Computed values

We ran vdW-DF2 on C1b NiMnSb and found that its net moment is 4.01 μB/formula unit. We ran LDA on CrCo3 (space group P63/mmc) and found that its total magnetic moment is 0.00 μB per formula unit.